HSE06 hybrid DFT run on Ag2MnSnTe4 [I-42m] finished: computed E_gap = 0.8 eV
HSE06 hybrid DFT run on Cs2SiIBr5 [#107] finished: computed E_gap = 2.1 eV